Crystal  Symmetry  Functional  Result
titanium tin oxide TiSnO₄  I4̄m2  PET-OMAD-S (machine-learned potential)  volume of the conventional unit cell 152.0 Å³; number of formula units Z 2; volume per atom 12.66 Å³
lanthanum silver lead antimonide LaAgPbSb  P4/nmm  PBE  unit-cell volume (Z = 2) 220.5 Å³; volume per atom 27.56 Å³